Simulation summary

According to r²SCAN+rVV10, Bi$_{2}$SeS$_{2}$ (Pnma, No. 62) has a magnetic moment of 0.00 Bohr magnetons per atom.